Computed values

trigonal Sc2InAl3N6 (P-3m1) was studied in r2SCAN (remark: without LO-TO splitting), where its highest zone-center phonon frequency equals 759 cm-1.
pabstite (BaSnSi3O9) was studied in r2SCANh, of the electrons alone, at long wavelengths, where its birefringence equals 0.019 and its refractive index equals 1.639. In the lab, it shows a refractive index of 1.674 (pabstite, at 589 nm, along c).
Within DD-r2SCANH, a nitrogen substitutional on oxygen (NO) (5-fold site) in monoclinic MgLa2TiO6 (C2/m) (sublattice concentration 1/18) (remark: doubtful) is found to have a computed widest gap near the Fermi level of 2.767 eV.
Sr3SnO(100)/tetragonal ZrO2(001) was studied in r2SCAN+rVV10 (remark: this method failed a lab check: work of separation), where its work of separation equals 1.74 J/m².
PbHfO3 (Pbam) was studied in r2SCAN+D3, where its elastic constant C33 equals 268 GPa, its elastic constant C44 equals 78.7 GPa and its elastic constant C66 equals 88.0 GPa.
Within HSE06+D3(BJ), orthorhombic C13H6F4O4Te (P212121) is found to have a mean electron effective mass of 4.14 m_e.
Within WC, the (10-11) surface of D019 Fe3Ge (P63/mmc) (15.1 Å film) (remark: doubtful: it includes the strain energy of another functional's geometry) is found to have a surface energy of 2.71 J/m2.
orthorhombic Cs3AlSb2 (Ibam) was studied in r2SCAN+rVV10, where its hole mass (along a) equals 0.55 m_e, its hole mass (along c) equals 0.69 m_e and its hole mass (along b) equals 6.5 m_e.
Na3As-type lithium phosphide was studied in HSE06, where its computed least direct gap equals 2.82 eV and its computed band gap with spin-orbit coupling equals 1.28 eV.
tetragonal Ca4PbSn (P4/mmm) was studied in r2SCAN shifted to the HSE06 gap, where its refractive index at 589 nm (across c) equals 3.24 and its refractive index at 589 nm (along c) equals 3.15.
Within PBEsol, orthorhombic ordered LaZnSi0.75Ge0.25 (Imm2) is found to have a bulk modulus of 83 GPa.
Within r2SCAN, monoclinic Na3Sc2SbS6 (C2/m) is found to have an energy above hull of 21 meV/atom, a cohesive energy of 4.22 eV/atom, a density of 3.12 g/cm³ and a formation energy with spin-orbit coupling of -1.591 eV/atom.